Simulation summary

compound; space group; method; result
BaPtSi; P2₁3; r2SCAN; "nearest neighbours (Pt–Si) 2.39 Å; nearest neighbours (Ba–Pt) 3.11 Å"
LaScPt₂Ga₂; P3̄m1; r2SCAN; "nearest neighbours (Pt–Ga) 2.56 Å; nearest neighbours (Sc–Ga) 2.91 Å; nearest neighbours (La–Pt) 3.31 Å"